Computed values

Compound, Space group, Theory, Result
Al₂Be₃C₈Si₅, "P3m1, trigonal", DFT-r2SCAN, unit cell volume 173.5 Å³; number of formula units Z 1
Mn₂Se₃, "P6₃/mmc, hexagonal", DFT-r2SCAN, unit cell volume 216.3 Å³; number of atoms in the cell 10
Ag₃PS₄, "Pmn2₁, orthorhombic", DFT-r2SCAN, unit cell volume 340.9 Å³; number of atoms in the cell 16
Hf5Au3, P4/mmm, BEEF-vdW, unit cell volume 163.9 Å³; number of atoms in the cell 8
RuRhPtAl3, Amm2, DFT-r2SCAN, unit cell volume (Z = 2) 161.9 Å³
InKSe₂, "C2/c, monoclinic", BLYP, unit cell volume (64 atoms) 2282 Å³; volume per atom 35.66 Å³
Li10Ti3Si2O15, Cmc21, DFT-r2SCAN, unit cell volume (Z = 4) 1260 Å³
CaScGe2, Pmmn, DFT-PBEsol, unit cell volume 168.2 Å³; number of formula units Z 2